Calculations on Cd4Hg6Se4Te5S (Pm) with DFT (r2SCAN) yield a volume of the conventional unit cell (20 atoms) of 638.4 Å³ and a volume per atom of 31.92 Å³.
Calculations on Cu2Hg2O5 (P-1) with r2SCAN+rVV10 yield a volume of the conventional unit cell of 882.7 Å³ and a number of atoms in the cell of 72.
Calculations on Si5As3H (P-3m1) with r2SCAN+rVV10 yield a volume of the conventional unit cell (18 atoms) of 382.0 Å³.
With DFT (r2SCAN), we obtain for Mo3Te2O15 (Cc) a volume of the conventional unit cell of 980.0 Å³ and a number of atoms in the cell of 80.